{"formula": "HfTiO4", "sg": "P-4m2", "xc": "SevenNet-l3i5 (machine-learned potential)", "volume of the conventional unit cell (6 atoms) [Å³]": 64.03}
{"formula": "In2AlGa3N6", "sg": "Pm, monoclinic", "xc": "PET-MAD-S 1.6+D3(BJ) (machine-learned potential)", "volume of the conventional unit cell [Å³]": 148.3, "number of formula units Z": 1, "volume per atom [Å³]": 12.36}
{"formula": "NiRu7Si12", "sg": "C222, orthorhombic", "xc": "DFT (r2SCAN)", "volume of the conventional unit cell [Å³]": 544.6, "number of atoms in the cell": 40, "volume per atom [Å³]": 13.61}
{"formula": "SiGeO4", "sg": "I4_1md, tetragonal", "xc": "DFT (PBEsol)", "volume of the conventional unit cell [Å³]": 207.2, "number of formula units Z": 4, "volume per atom [Å³]": 8.634}